Simulation summary

With r²SCAN+U, we obtain for AlTiW₂O₈ (P1̄, triclinic) a total magnetic moment of 0.00 μB/formula unit.

Calculations on Bi₂Si₆O₁₅ (P6₃/m, hexagonal) with PBE0 yield a total magnetic moment of 0.00 μB/formula unit.

With revPBE, we obtain for Ni₃Au (Pm3̄m, cubic) (remark: doubtful; another spin order may be lower) a total magnetic moment of 1.50 μB/formula unit.

Calculations on MnIr (P-6m2) with DFT-r2SCAN yield a total magnetic moment of 0.00 μB/formula unit.

With DFT-r2SCAN, we obtain for YPb₂Sn (Cmcm, orthorhombic) a total magnetic moment of 0.00 μB/formula unit.

Calculations on UNi₄In (F4̄3m, cubic) with DFT-PBEsol yield a total magnetic moment of 0.02 μB/formula unit.

Calculations on LiCd₃ (Pm3̄m, cubic) with DFT-r2SCAN yield a total magnetic moment of 0.00 μB/formula unit.

Calculations on Cu2NiAl (I4/mmm) with DFT-PBEsol yield a total magnetic moment of 0.00 μB/formula unit.

Calculations on KSrTiTaO6 (Cm) with r²SCAN+rVV10 yield a total magnetic moment of 0.00 μB/formula unit.

With r²SCAN+rVV10, we obtain for MgPNS₂ (I4̄, tetragonal) a total magnetic moment of 0.00 μB/formula unit.

With r²SCAN+rVV10, we obtain for NbSe₃ (P2₁/m, monoclinic) a total magnetic moment of 0.00 μB/formula unit.

With DFT-r2SCAN, we obtain for Cr₃TcBe (R3m, rhombohedral) a total magnetic moment of 0.00 μB/formula unit.